{"compound": "AlB5Mg2", "space_group": "R-3m, no. 166", "method": "r2SCAN", "magnetic moment [μB per formula unit]": 0.00}
{"compound": "Co3FeGa2", "space_group": "P4/mmm, no. 123", "method": "HSE06", "magnetic moment [μB/formula unit]": 6.51}